{"compound": "Heusler Ni2TaAl", "method": "PBE", "unit cell volume [Å³]": 214.6, "number of atoms in the cell": 16, "volume per atom [Å³]": 13.41}